Computed values

In2CuAg (space group P3m1) was studied in r²SCAN+SOC (remark: doubtful), where its Fermi velocity averaged over the Fermi surface equals 9.754 10⁵ m/s.